formula  space group  functional  result
orthorhombic Cs2HfO3  No. 62  r2SCAN+rVV10  volume of the conventional unit cell (Z = 4) 533.8 Å³
hexagonal CrCo3  No. 194  MACE-MPA-0 (machine-learned potential)  volume of the conventional unit cell 85.63 Å³; number of atoms in the cell 8
tetragonal BaCuTiO4  No. 107  DFT (PBEsol)  volume of the conventional unit cell 174.8 Å³; number of atoms in the cell 14
monoclinic Pt2Se  No. 11  r2SCAN+rVV10  volume of the conventional unit cell 1319 Å³; number of atoms in the cell 72